Simulation summary

[PET-OMat-S (machine-learned potential)] lead zinc tungstate (Pb2ZnWO6) in Fm-3m: Voigt–Reuss–Hill shear modulus = 40.99 GPa, VRH Young's modulus = 111.8 GPa, second-order elastic constant C11 = 176.4 GPa, second-order elastic constant C12 = 116.8 GPa, second-order elastic constant C44 = 50.74 GPa, Poisson's ratio νH in the Hill approximation = 0.364
[r2SCAN+rVV10] F-43m AlSb(111)B on R-3m Bi2Te2Se(0001): work of separation = 0.42 J/m^2, minimum interfacial distance = 3.05 Å
[HSE06] MnPbTeO6 in P312, (11-20) face, 7.7 Å thick (remark: not the ground state): largest on-site spin moment = 2.725 Bohr magnetons
[r2SCAN+rVV10] amorphous GeAsTe (atomic ratio Ge:As:Te = 17:10:73) (remark: a learned potential made the glass): specific mass = 5.39 g/cm3